| compound | symmetry | system | functional | remark | result |
|---|---|---|---|---|---|
| Rb3TaSeTe3 | Cm | Cm order with 47% unlike pairs | PET-OMat-S (machine-learned potential) | - | formation energy -0.88 eV per atom |
| Tl2SrSe2 | R-3m | - | r2SCAN+rVV10 shifted to the HSE06 gap | - | refractive index at 589 nm (across c) 3.09; refractive index at 589 nm (along c) 3.25 |
| ordered KCuSe0.25S0.75 | No. 44 | +2.4% biaxial strain in the (010) plane, other dimensions held | PET-OMAD-S+D3(BJ) (machine-learned potential) | - | energy relative to the unstrained cell 12.28 meV/atom; mean in-plane stress, positive in tension 3.775 GPa |
| α-quartz GeO2 | P3121 | N on O's site next to Y on Ge's site | PBE0 | N_O–Y_Ge can rearrange into a lower defect; the host may rearrange around N_O–Y_Ge(+1) | transition level above valence band (+1/0) 3.40 eV |
| Rb3TlNp2Se6 | No. 12 | - | r2SCAN+rVV10 | - | largest spin moment within a sphere 3.03 μB |
| ordered Ge0.75Si0.25O2 | No. 154 | at 300 K | r2SCAN | - | median free path (heat carriers) 49 nm; median speed (heat carriers) 2.8 km/s; median lifetime (heat carriers) 17 ps |
| alpha-calcium fluoride | - | Na–vacancy defect pair (Na(Ca)–V(F)) | r2SCAN | - | binding energy (positive if they attract) (Na_Ca(0) + v_F(+1) → Na_Ca–v_F(+1)) 0.28 eV; binding energy (positive if they attract) (Na_Ca(-1) + v_F(+1) → Na_Ca–v_F(0)) 0.73 eV; binding energy (positive if they attract) (Na_Ca(-1) + v_F(0) → Na_Ca–v_F(-1)) 0.06 eV; binding energy (positive if they attract) (Na_Ca(-1) + v_F(-1) → Na_Ca–v_F(-2)) -0.64 eV |
| YVSe2S2 | P-1 | - | r2SCAN+rVV10 | - | volume 25.6 Å³ per atom |
| LiTlTeS3 | No. 63 | - | r2SCAN | - | unscreened plasma energy of free electrons 2.24 eV; least unscreened plasma energy over polarisations 0.45 eV; lowest plasmon 18.03 eV; sunlight absorbed by an opaque piece 60 %; daylight through a 10 nm film 34 %; width of hyperbolic range 0.55 eV |
| AlTi4N3(0001) on CaNb2O4(010) | - | - | r2SCAN+rVV10 | - | shortest distance across 3.48 Å; interface dipole 2.60 eV |
| Ca4(CN2)N2 | No. 62 | interstitial Ca | HSE06 | further charges may be stable | transition level above valence band (+2/0) 1.56 eV; transition level below conduction band (+2/0) 1.23 eV |
| Pd2NiGa | Fmmm | - | r2SCAN | - | states at the Fermi level 0.54 per eV per atom |
| β-gallia | - | Co at the Ga position, site 4i at 0.34 0 0.19 | r2SCAN with HSE06 band edges | - | zero phonon line (electron capture at charge +1) 2.77 eV; relaxation energy (electron capture at charge +1) 0.64 eV; mean phonon energy (electron capture at charge +1) 78 meV; lower bound on the Huang Rhys factor (electron capture at charge +1) 8.2; classical barrier to nonradiative capture (electron capture at charge +1) 1.75 eV; emission peak if radiative (electron capture at charge +1) 2.12 eV |
| WC(11-20) on MoSe2(0001) | - | - | r2SCAN+rVV10 | - | shortest distance across 2.62 Å; interface dipole 0.33 eV |
| ordered GeS0.75Te0.25 | No. 12 | - | PBEsol | - | formation energy -0.19 eV per atom |
| Sc4ZrN5 | No. 139 | - | r2SCAN | - | product of λ and the phonons' mean square energy in r2SCAN, with any correction for spin-orbit coupling 753 meV²; logarithmic mean energy of the phonons that couple in r2SCAN, with any correction for spin-orbit coupling 45.7 meV |
| TiV4W3 | No. 115 | double counting: fixed, bands: r2scan, kelvin: 600 | r2SCAN+DMFT at 600 K with a fixed double counting | - | magnetic ions' share of the states at the poorer edge of the gap by DMFT, taken as 0 if there is no gap or a wide band sets it 0.00 % |
| WCd6 | No. 225 | - | PET-OMAD-S (machine-learned potential) | - | bulk modulus 86 GPa |
| AlOF (aluminium oxyfluoride) | No. 92 | - | r2SCAN shifted to the HSE06 gap | - | onset of direct absorption at 1 per μm 7.90 eV; theoretical onset above band gap 0.78 eV; onset of direct absorption at 10 per μm 8.98 eV; direct absorption at 589 nm 0.00 per μm; efficiency of an ideal solar cell 0.5 μm thick by direct absorption 0.0 % |
| Cs3Ba2PuO6 | No. 12 | - | r2SCAN shifted to the HSE06 gap | - | onset of direct absorption at 1 per μm 4.09 eV; theoretical onset above band gap 1.01 eV; onset of direct absorption at 10 per μm 5.14 eV; direct absorption at 589 nm 0.00 per μm; efficiency of an ideal solar cell 0.5 μm thick by direct absorption 0.5 % |
| LiAgRhF5 | No. 15 | - | r2SCAN | - | field gradient Vzz (Li) 0.055 ×10²¹ V/m²; field gradient's asymmetry (Li) 0.66; quadrupole coupling size (Li) 0.053 MHz; highest NQR line (Li) 0.028 MHz; field gradient Vzz (Ag) 8.42 ×10²¹ V/m²; field gradient's asymmetry (Ag) 0.48 |
| Cr4Ni | No. 69 | - | r2SCAN | - | net magnetic moment 0.00 μB per atom |
| Al2WO6 | No. 162 | (11-20) slab, 7.2 Å film | r2SCAN | doubtful: the cell's symmetry or starting geometry may have kept it from a lower structure | surface ionization energy 7.38 eV |
| ZnSiN2(010) on Ca2Ta2O7(100) | - | - | r2SCAN+rVV10 | - | shortest distance across 1.68 Å; interface dipole 0.13 eV |
| Ba6SnNb4O18 | R-3m | Ba vacancy, site 6c at 0 0 0.36 | r2SCAN with HSE06 band edges | further charges may be stable | transition level above valence band (+2/-2) 0.73 eV; transition level below conduction band (+2/-2) 4.04 eV |
| ordered Ga0.25Al0.75As | No. 215 | vacancy on the Ga sublattice, in the growth that favours it most | r2SCAN with HSE06 band edges | - | formation energy with Fermi level in mid gap 3.03 eV |
| RbNiAs | No. 129 | double counting: fixed, bands: pbesol, kelvin: 600 | PBEsol+DMFT at 600 K with a fixed double counting | - | magnetic ions' share of the states at the poorer edge of the gap by DMFT, taken as 0 if there is no gap or a wide band sets it 0.00 % |
| Ba7Ir12B12 | No. 166 | - | r2SCAN | - | nearest neighbours (B–B) 1.83 Å; nearest neighbours (Ir–B) 2.12 Å; nearest neighbours (Ba–Ir) 3.11 Å; nearest neighbours (Ba–B) 3.14 Å |
| KNa2AsO4 | No. 121 | - | HSE06 | - | theoretical band gap 5.44 eV |
| Ni3SnSe2S2 | No. 5 | - | r2SCAN | - | formation energy -0.34 eV per atom |
| ZnTiSn(PO4)3 | R3c | - | r2SCAN+U | - | energy above hull 47 meV/atom; density 3.80 g/cm³; formation energy with spin-orbit coupling -2.443 eV/atom |
| GaI2 (gallium(II) iodide) | No. 5 | (100) slab, 12.4 Å film | HSE12s | doubtful: it includes the strain energy of another functional's geometry | surface energy 0.03 J/m² |